First-principles data

Crystal, Symmetry, Functional, Remark, Energy of formation [eV per atom]
Zr3CO4, R-3m, r2SCAN+rVV10, -, -3.0
Hf3Ga2B4, P-3m1, revTPSS, -, -0.8
In7P2AsSb4, R3m, LDA, doubtful: it includes the strain energy of another functional's geometry, -0.1
Eu2Pt4AlSi3, P-4m2, r2SCAN, -, -1.1
V3O4, I4_1md, r2SCAN+U, -, -2.4
In2SbP, R3m, r2SCAN, -, -0.2
W5Ag, Cmmm, BLYP, -, 0.4
LiAg2CaBr6, P-1, r2SCAN+rVV10, -, -1.2